compound, space group, system, method, remark, result
ZnInGaO4, No. 160, "Ge dopant on a Zn site, at the chemical potential limit most favorable to the defect", r2SCAN with HSE06 band edges, further charges may be stable, formation energy E_f of the defect with charge +2 for a Fermi level at the top of the valence band -5.27 eV; formation energy E_f of the defect with charge +1 for a Fermi level at the top of the valence band -2.37 eV; formation energy E_f of the defect with charge 0 for a Fermi level at the top of the valence band 0.61 eV
HgRh2S4, No. 227, -, DFT-r2SCAN, -, energy above hull (E_hull) 0.0 meV per atom; cohesion energy 3.85 eV atom⁻¹; crystal density 6.67 g/cm3; spin-orbit-corrected formation energy per atom -0.550 eV atom⁻¹
Pb(AsF6)F, P-1, "(101) surface, ending in F over half a plane of F, half a plane of F, AsF, F and F, from the bulk band edges", DFT-HSE06, -, surface ionization potential (IP) 10.4 eV
RbUCl5, C2/c, -, r2SCAN+U, -, absolute value of the spin moment μS at the U site (SOC included) 1.73 Bohr magnetons
CdBr, No. 12, -, r2SCAN+rVV10, -, atomic volume 29 A^3/atom
In4Sn, No. 12, -, DFT-r2SCAN, elastically unstable, elastic constant C46 -5.3 GPa
RuCu3Al6, No. 156, "Sn dopant on an Al site (site 3 of 6), site fraction 1/24", DFT-r2SCAN, -, substitutional energy 0.9 eV
Zn2(OH)3Cl, No. 62, -, DFT-r2SCAN, -, conduction-band effective mass along c 0.36 m_0; effective electron mass in the a direction 0.37 m_0; electron effective mass along the b axis 0.38 m_0
TaPt2, No. 71, -, "Eliashberg theory (on r2SCAN's linear response, with PBEsol's spin-orbit correction)", -, "Sommerfeld coefficient γ (r2SCAN, SOC-corrected where applicable) 5.31 mJ/(mol K²); anisotropic Eliashberg Tc (r2SCAN, with any spin-orbit correction) 1.1 K; electron-phonon coupling constant 0.48; superconducting critical temperature Tc (isotropic Migdal–Eliashberg, r2SCAN, with any spin–orbit coupling correction) 0.8 K; London magnetic penetration depth of the defect-free crystal (r2SCAN plus any SOC correction) 41 nm; ξ0 (clean limit, r2SCAN + any SOC correction) 756 nm"
AgIn3As2Te2, P-4m2, -, DFT-HSE06, -, theoretical direct band gap 0.38 eV; crystal density 5.71 g/cm3; decomposition energy ΔEd (compound minus competing phases) 12 meV per atom
Ag2AlSnTe4, No. 82, 119Sn Mössbauer spectrum, r2SCAN+rVV10, -, Sn Mössbauer isomer shift with respect to CaSnO3 or SnO2 3.05 mm/s; Sn quadrupole splitting 0.12 mm/s; zz component of the Sn electric-field-gradient tensor in its principal axis system -1.45 ×10²¹ V/m²; ηQ(Sn) 0.00
GaSb, -, Si–Be defect pair (Si(Sb)–Be(Ga)), DFT-r2SCAN, -, "complex binding energy ((Be(Ga)–Si(Sb))²⁻ formed from Be(Ga)¹⁻ + Si(Sb)¹⁻, energy released on pairing) -0.49 eV"
Be2SeS, I-42d, -, DFT-r2SCAN, without LO-TO splitting, highest optical phonon frequency at Γ 637 cm^-1
Ba3Sc2ZrO9, P-3m1, "neutral O interstitial, 30-atom cell", DFT-HSE06, -, N(E) within ~0.4 eV of EF 0.499 states/eV per atom
Rb3PdF5, No. 127, -, DFT-r2SCAN, -, elastic shear modulus 8.8 GPa; tensile modulus 23.8 GPa; Poisson's ratio (μ) 0.36; crystal density 4.32 g/cm3; bulk modulus (K) 27.4 GPa; universal anisotropy index A^U 1.6
SrSb2O4, No. 12, for T = 300 K, r2SCAN+rVV10, -, κph ∥ a 1.1 W/(m K); lattice thermal conductivity along the b axis 8.9 W/(m K); lattice thermal conductivity along the c axis 2.1 W/(m K)
Ca2Pd3Al5, No. 72, -, DFT-r2SCAN, -, zz component of the Ca electric-field-gradient tensor in its principal axis system 1.52 ×10²¹ V/m²; ηQ(Ca) 0.14; size of the Ca NMR quadrupolar coupling CQ 1.50 MHz; highest ν_NQR(Ca) 0.321 MHz
Ta3GeN (130) surface, No. 63, -, DFT-r2SCAN, "on (130), with the saddle 0.01 eV below the gas", NH3 dissociation barrier starting from the gas-phase molecule at the r2SCAN level 0.00 eV
La3CuAl, C2/m, -, DFT-r2SCAN, -, average Bader volume of La 27.9 Å^3; average Bader volume of Cu 26.2 Å^3; average Bader volume of Al 30.9 Å^3
C8H12N2O4, No. 2, -, r2SCAN+rVV10, -, "C 2p electron count per atom (filled states) 2.6; carbon 2p band centre (filled states only, valence band top at zero) -4.73 eV; H 1s electron count per atom (filled states) 0.6; hydrogen 1s band centre (filled states only, valence band top at zero) -5.07 eV; O 2p electron count per atom (filled states) 4.7; oxygen 2p band centre (filled states only, valence band top at zero) -3.14 eV"
YPt2Sb, No. 194, -, MS0, -, N(E) within ~0.2 eV of EF 0.653 states/eV per atom
RbGaP4O12, No. 12, -, r2SCAN shifted to the HSE06 gap, -, direct absorption onset at α = 1 μm⁻¹ 7.64 eV; theoretical absorption onset relative to the band gap 0.77 eV; direct absorption onset at α = 10 μm⁻¹ 8.78 eV; optical absorption coefficient for vertical transitions at a wavelength of 589 nm 0.00 per μm; theoretical maximum power conversion efficiency of a 0.5 μm thick solar cell from direct absorption 0.0 %
Mg2GeSiN4, Pmn21, "(110) surface, 8.4 Å film", OFR2, -, surface ionization potential (IP) 4.5 eV
EuAg2SnSe4, No. 23, -, r2SCAN+rVV10, -, zz component of the Ag electric-field-gradient tensor in its principal axis system -11.5 ×10²¹ V/m²; ηQ(Ag) 0.87; zz component of the Eu electric-field-gradient tensor in its principal axis system -3.99 ×10²¹ V/m²; ηQ(Eu) 0.10; size of the Eu NMR quadrupolar coupling CQ 87.2 MHz; highest ν_NQR(Eu) 26.1 MHz